Computed values

When CaPd<sub>2</sub>In<sub>7</sub> (I4/mmm) is calculated with r2SCAN, the convex hull distance ΔE<sub>hull</sub> is 15 meV/atom, the cohesive energy is 3.18 eV per atom, the N(E<sub>F</sub>) is 0.31 per eV per atom, the band-structure Sommerfeld coefficient γ<sub>band</sub> is 7.2 mJ/(mol K²) and the density ρ is 7.57 g/cm3.
We ran PBEsol on T2-MgAl2C2 (P-3m1) and found that its S(298.15 K) is 70.90 J/(mol K).
When CrAu<sub>3</sub> (I4/mmm) is calculated with r2SCAN, the convex hull distance ΔE<sub>hull</sub> is 5 meV/atom, the cohesive energy is 3.53 eV per atom, the N(E<sub>F</sub>) is 0.19 per eV per atom, the band-structure Sommerfeld coefficient γ<sub>band</sub> is 1.80 mJ/(mol K²), the density ρ is 15.71 g/cm3 and the spin-orbit-corrected formation energy per atom is -0.099 eV per atom.
When Al₂Au₄CuMg (#166) is calculated with r2SCAN, the convex hull distance ΔE<sub>hull</sub> is 38 meV/atom, the cohesive energy is 3.67 eV per atom, the N(E<sub>F</sub>) is 0.24 per eV per atom, the band-structure Sommerfeld coefficient γ<sub>band</sub> is 4.56 mJ/(mol K²), the density ρ is 12.17 g/cm3 and the spin-orbit-corrected formation energy per atom is -0.379 eV per atom.
We ran PBEsol+DMFT on HfNiSi3 (P2/m) (-0.8% biaxial strain in the (100) plane) and found that its electronic specific heat coefficient C<sub>el</sub>/T is 2.240 mJ/(mol K²).
When CrFeIr<sub>2</sub> (P2/m) is calculated with PBEsol+DMFT, the electronic specific heat coefficient C<sub>el</sub>/T is 13.456 mJ/(mol K²).
When Bi<sub>12</sub>FeO<sub>20</sub> (I222) is calculated with r2SCAN+U, the S<sub>vib</sub>(50 K) is 145 J/(mol K), the S<sub>vib</sub>(100 K) is 356 J/(mol K), the S<sub>vib</sub>(200 K) is 700 J/(mol K), the S<sub>vib</sub>(298 K) is 960 J/(mol K), the S<sub>vib</sub>(600 K) is 1482 J/(mol K) and the S<sub>vib</sub>(1000 K) is 1888 J/(mol K).
When RbMoSeO6 (P312) is calculated with PBEsol+DMFT, the electronic specific heat coefficient C<sub>el</sub>/T is 5.031 mJ/(mol K²).
We ran r2SCAN on BaCuSi2O6 (I41/acd) and found that its molar heat capacity at constant volume at 50 K is 36 J/(mol K), its molar heat capacity at constant volume at 100 K is 77 J/(mol K), its molar heat capacity at constant volume at 200 K is 135 J/(mol K), its molar heat capacity at constant volume at 298 K is 171 J/(mol K), its molar heat capacity at constant volume at 600 K is 220 J/(mol K) and its molar heat capacity at constant volume at 1000 K is 237 J/(mol K).
When LaRuPbSi (P2<sub>1</sub>/m) (+2% uniaxial strain along [010], other dimensions held) is calculated with PBEsol+DMFT, the electronic specific heat coefficient C<sub>el</sub>/T is 3.884 mJ/(mol K²).
When AsTe (Fm-3m) is calculated with r2SCAN+rVV10, harmonic, the ω<sub>upper</sub>/ω<sub>lower</sub> of the lowest phonon gap (r2SCAN, 1 if none) is 1, the r2SCAN-calculated energy of zero-point motion is 17.8 meV/atom and the lattice vibrational entropy (r2SCAN, T = 298 K) is 91.6 J/(mol K).
When Ta<sub>5</sub>Sb<sub>4</sub> (I4/m) is calculated with r2SCAN, the molar heat capacity at constant volume at 50 K is 77.4 J/(mol K), the molar heat capacity at constant volume at 100 K is 160.2 J/(mol K), the molar heat capacity at constant volume at 200 K is 205.2 J/(mol K), the molar heat capacity at constant volume at 298 K is 215.1 J/(mol K), the molar heat capacity at constant volume at 600 K is 222.3 J/(mol K) and the molar heat capacity at constant volume at 1000 K is 223.2 J/(mol K).
We ran r2SCAN on SrCa<sub>4</sub>Mg (P4/mmm) and found that its convex hull distance ΔE<sub>hull</sub> is 22 meV/atom, its cohesive energy is 1.99 eV per atom, its N(E<sub>F</sub>) is 1.07 per eV per atom, its band-structure Sommerfeld coefficient γ<sub>band</sub> is 15.18 mJ/(mol K²) and its density ρ is 1.82 g/cm3.
When Sc<sub>2</sub>Co<sub>3</sub>Sn<sub>2</sub> (R3m) is calculated with PBEsol+DMFT, the electronic specific heat coefficient C<sub>el</sub>/T is 13.419 mJ/(mol K²).
We ran r2SCAN+rVV10 on a-(Li<sub>2</sub>O)<sub>0.2</sub>(GeO<sub>2</sub>)<sub>0.8</sub> (remark: a learned potential made the glass) and found that its lattice vibrational entropy at 300 K is 2.19 k_B per atom and its zero-point energy (ZPE) is 77.5 meV/atom.
We ran r2SCAN on CaZrPt (P4/nmm) and found that its convex hull distance ΔE<sub>hull</sub> is 17 meV/atom, its cohesive energy is 5.30 eV per atom, its N(E<sub>F</sub>) is 0.74 per eV per atom, its band-structure Sommerfeld coefficient γ<sub>band</sub> is 5.19 mJ/(mol K²), its density ρ is 7.05 g/cm3 and its spin-orbit-corrected formation energy per atom is -0.817 eV per atom.